L21 Rh₂CuSn
functional: rev-vdW-DF2
cell volume (16 atoms): 244.5 Å³

LaY (R-3m)
functional: PBEsol
cell volume (hexagonal axes, Z = 6): 391.8 Å³

Mg₄CdSeS₄ (I-4, #82)
functional: r2SCAN
cell volume: 477.6 Å³
number of formula units Z: 2
volume per atom: 23.88 Å³

Al₂Te₅ (I4/m, #87)
functional: HSE06
cell volume (Z = 2): 457.4 Å³
volume per atom: 32.67 Å³

ZrTiN₂ (P4/mmm, #123)
functional: r2SCAN
cell volume: 43.68 Å³
number of formula units Z: 1

CsRb4SnP3 (P21/c)
functional: r2SCAN+rVV10
cell volume (36 atoms): 1217 Å³

CsKTl2S4 (I422)
functional: r2SCAN
cell volume: 468.6 Å³
number of atoms in the cell: 16

MgSn2CdTe4 (P2/m)
functional: PET-MAD-S 1.6 (machine-learned potential)
cell volume: 239.2 Å³
number of atoms in the cell: 8
volume per atom: 29.91 Å³

stannite Cu₂ZnGeS₄ (I-42m, #121)
functional: PET-OMat-S (machine-learned potential)
cell volume (16 atoms): 304.5 Å³

hexagonal diamond Sn
functional: r2SCAN
cell volume (4 atoms): 141.4 Å³

Ca₂Ag₃ (Immm, #71)
functional: r2SCAN
cell volume (Z = 2): 242.2 Å³

Fe₂VSi (Fm-3m, #225)
functional: r2SCAN
cell volume: 178.4 Å³
number of formula units Z: 4

GeSb2Te4 (I-4m2)
functional: rev-vdW-DF2
cell volume (Z = 2): 462.0 Å³

Cs₄K₃PdP₂ (Cmcm, #63)
functional: r2SCAN
cell volume (Z = 4): 2677 Å³

Pd₂Al (I4/mmm, #139)
functional: PBEsol
cell volume (Z = 2): 84.74 Å³
volume per atom: 14.12 Å³

Be₂GeS₄ (P-42m, #111)
functional: r2SCAN
cell volume: 121.2 Å³
number of atoms in the cell: 7

W₄Mo₅ (I4/mmm, #139)
functional: EAM (force field)
cell volume (18 atoms): 285.1 Å³

TaNbSe₆ (P2₁/m, #11)
functional: r2SCAN+rVV10
cell volume: 349.3 Å³
number of formula units Z: 2
volume per atom: 21.83 Å³

GeSSe (C2/m, #12)
functional: PET-MAD-S 1.6+D3(BJ) (machine-learned potential)
cell volume (Z = 4): 254.7 Å³
volume per atom: 21.23 Å³

Cs2ScIO6 (Fm-3m)
functional: r2SCAN+rVV10
cell volume (40 atoms): 570.8 Å³

Nb₆CN₅ (C2/m, #12)
functional: PBEsol
cell volume (Z = 2): 254.5 Å³

RuCo₄Si₁₀ (R-3m, #166)
functional: PET-OMat-S (machine-learned potential)
cell volume (hexagonal axes): 598.5 Å³
number of formula units Z: 3

Sn₂Sb₂Se₅ (Cm, #8)
functional: PBEsol
cell volume (18 atoms): 493.5 Å³
volume per atom: 27.42 Å³

wulfenite (PbMoO4) (I41/a)
functional: PBEsol, at 300 K with vibrations, on the crystal relaxed again in that
cell volume: 359.5 Å³
number of atoms in the cell: 24